First-principles data

Within r²SCAN, monoclinic Ba2InGa2 in C2/c is found to have a CIELAB lightness of 78, a redness (a*) of 1, a CIE b* of 4 and a C* (CIELAB color) of 4.

Within r2SCAN+rVV10 with HSE06 band edges, the point defect W_{i} in 2H-MoS2 (remark: further charges may be stable) is found to have a (2-/-) CTL above the VBM of 1.36 eV and a (2-/-) CTL below the CBM of 0.11 eV.

monoclinic PuTiO5 in C2/m was studied in r2SCAN+U, where its O 2p orbital occupancy per atom equals 4.6 and its VBM-referenced center of mass of the occupied O 2p partial DOS equals -2.53 eV.

Interstitial H in spinel ZnIn2O4 in Fd-3m was studied in DD-RSH-CAM, where its (0/+) CTL above the VBM equals 4.15 eV and its (0/+) CTL below the CBM equals 0.03 eV.

Within r2SCAN+rVV10, monoclinic AuMo6Te6 in C2 is found to have a density of states at the Fermi energy including spin-orbit interaction of 0.37 per eV per atom.

Within r²SCAN, orthorhombic Cs2ThF6 in Immm (T = 300 K) is found to have a κ_L along a of 2.4 W/(m·K), a lattice contribution to the b-axis thermal conductivity of 1.2 W/(m·K) and a c-axis phonon thermal conductivity k_ph of 0.93 W/(m·K).

monoclinic La4Rh2Au5 in P2/m was studied in r²SCAN, where its shear modulus μ equals 21.6 GPa, its E equals 58.5 GPa, its transverse contraction ratio equals 0.35, its crystal density equals 10.9 g/cc, its bulk modulus equals 60.3 GPa and its universal elastic anisotropy (A_U) equals 0.98.

The point defect Vac_{In} in trigonal Sc2In4O9 in P-3c1 (4d (1/3, 2/3, z) with z = 0.02, growth limit where the defect's ΔH_f is lowest) was studied in r2SCAN with HSE06 band edges (remark: further charges may be stable), where its formation energy (charge +3, Fermi level at VBM) equals 2.87 eV, its formation energy (charge +2, Fermi level at VBM) equals 3.38 eV, its formation energy (charge +1, Fermi level at VBM) equals 4.50 eV, its formation energy (charge 0, Fermi level at VBM) equals 5.98 eV, its formation energy (charge -1, Fermi level at VBM) equals 7.42 eV and its formation energy (charge -2, Fermi level at VBM) equals 8.69 eV.

tetragonal CaMnF4 in I4/mcm was studied in HSE06, where its calculated direct band gap equals 5.79 eV.

Within N12, the point defect Cd_{Ti} in Ni3Sn-type Ti3In (sublattice concentration 1/18) is found to have a substitution energy E_sub of 0.58 eV.

Within HSE06, trigonal Mg2NiO3 in P-3m1 is found to have a max. abs. magnetic moment per Ni atom (within atomic spheres) of 1.71 μ_B and a max. abs. magnetic moment per O atom (within atomic spheres) of 0.13 μ_B.

A (11-3) slab of triclinic Y6OsI10 in P-1 (4 I (out of Y4OsI10) termination above Y, Y4OsI6 (out of Y4OsI10) and Y) was studied in r2SCAN+rVV10, where its tensile surface stress τ averaged over in-plane directions equals 0.0 N/m.